At the r2SCAN meta-GGA level, Zr50B31Al19 glass (remark: a learned potential made the glass; this method failed its lab check) shows a total thermal conductivity κ_tot at 100 K of 1.47 W/(m K), a total thermal conductivity κ_tot at 150 K of 2.08 W/(m K), a total thermal conductivity κ_tot at 200 K of 2.66 W/(m K), a total thermal conductivity κ_tot at 250 K of 3.23 W/(m K), a total thermal conductivity κ_tot at 400 K of 4.99 W/(m K) and a total thermal conductivity κ_tot at 500 K of 6.18 W/(m K).

At the r2SCAN meta-GGA level, Mo58Cu23Zr19 glass (remark: a learned potential made the glass; this method failed its lab check) shows a total thermal conductivity κ_tot at 100 K of 2.41 W/(m K), a total thermal conductivity κ_tot at 150 K of 3.43 W/(m K), a total thermal conductivity κ_tot at 200 K of 4.40 W/(m K), a total thermal conductivity κ_tot at 250 K of 5.36 W/(m K), a total thermal conductivity κ_tot at 400 K of 8.22 W/(m K) and a total thermal conductivity κ_tot at 500 K of 10.2 W/(m K).

At the r2SCAN meta-GGA level, Zr67Y33 glass (remark: a learned potential made the glass; some cells are partly ordered; this method failed its lab check) shows a total thermal conductivity κ_tot at 600 K of 8.58 W/(m K).

At the r2SCAN meta-GGA level, Ta56Au35Ti9 glass (remark: a learned potential made the glass; some cells are partly ordered; this method failed its lab check) shows a total thermal conductivity κ_tot at 600 K of 9.11 W/(m K).